Calculated properties

Within DFT (r2SCAN), AlSnO3 (aluminum tin oxide) (P-31m) is found to have an ideal tensile strength along the c axis of 11.26 GPa.